DFT results

tetragonal BaY₄In₅ (space group P4/mmm) by r2SCAN -> unit-cell volume 285.5 Å³, number of formula units Z 1
monoclinic Sr₆NiIn₂ (space group P2₁/c) by r2SCAN -> unit cell volume (Z = 2) 702.9 Å³